compound & space group & functional & remark & result \\
\hline
Pd2ScZn & I4/mmm, tetragonal & DFT (r2SCAN) & - & magnetic moment 0.00 μB/formula unit \\
B4CScTi2 & P63/mmc, hexagonal & DFT (r2SCAN) & - & net moment per formula unit 0.00 μB \\
PaOF3 & P3 & r²SCAN+rVV10 & - & total spin moment per formula unit 0.00 μB \\
TiNbFe2 & P4/mmm & DFT (r2SCAN) & - & total magnetization 1.41 μB per formula unit \\
BaNa2Se4Si & I-42m, tetragonal & DFT (r2SCAN) & - & total magnetic moment 0.00 μB/formula unit \\
S12V7 & C2/m, monoclinic & r²SCAN+rVV10 & - & total magnetic moment 0.00 μB per formula unit \\
Ho3Cu3Sb4 & I-43d & DFT (r2SCAN) & 4f moments left out & magnetic moment per formula unit 0.00 μB \\
BaGeO2Te & Pma2, orthorhombic & r²SCAN+rVV10 & - & magnetic moment 0.00 μB per formula unit \\
Cu17Ge2Ni & Pmm2, orthorhombic & DFT (r2SCAN) & - & net magnetic moment 0.00 μB per formula unit \\
CuNaTe2 & P21/c, monoclinic & r²SCAN+rVV10 & - & total spin moment 0.00 μB per formula unit \\
BrPrTe & P4/nmm, tetragonal & r²SCAN+rVV10 & 4f moments left out & magnetic moment per formula unit 0.00 μB \\
MoO8V2 & Cm, monoclinic & DFT (r2SCAN) & - & total spin moment 0.00 μB per formula unit \\
LaZn4Zr & P6/mmm, hexagonal & DFT (r2SCAN) & - & magnetic moment 0.00 μB/formula unit \\
CaMnSb2 & P4/nmm & AM05 & - & total spin moment 0.00 μB/formula unit \\
Cr2Ir2Ni & C2/m, monoclinic & DFT (r2SCAN) & - & net magnetic moment 0.00 μB/formula unit \\
Al5Sb3Te3 & Pmm2, orthorhombic & r²SCAN+rVV10 & - & magnetic moment per formula unit 0.00 μB \\
Ba2FeSe & P21/m, monoclinic & SOGGA & another spin order may be lower & net moment per formula unit 2.29 μB \\
Sb2Se7V & C2/m, monoclinic & r²SCAN+rVV10 & the magnetic order is undecided & total spin moment 0.00 μB per formula unit \\
Rh7Sb6Tb4 & Im-3m, cubic & r²SCAN+rVV10 & 4f moments left out & total spin moment per formula unit 0.00 μB \\
Fe2NbN2 & P-3 & r²SCAN+rVV10 & - & total magnetization per formula unit 0.00 μ_B \\
CeCoFeNi3 & P-6m2, hexagonal & DFT (r2SCAN) & - & total spin moment per formula unit 4.44 μB \\
CoFeNa2O4 & P-3m1, trigonal & DFT (PBEsol) & another spin order may be lower & magnetic moment per formula unit 4.90 μB \\
O4SbV & Pna21, orthorhombic & r²SCAN+rVV10 & - & total magnetization 0.00 μB per formula unit \\
CuGeIn2O6 & P-6m2, hexagonal & DFT-LDA & another spin order may be lower & total magnetization per formula unit 1.04 μ_B \\